Crystal & Space group & Theory & Mean intraband plasma frequency [eV] \\
\hline
Ti6Si2B & P-62m & r2SCAN, from the Fermi surface & 2.99 \\
Ag2SbTe & P-6m2 & r2SCAN+rVV10, from the Fermi surface & 6.62 \\
SrAl2Ge2 & P-3m1 & r2SCAN, from the Fermi surface & 0.81 \\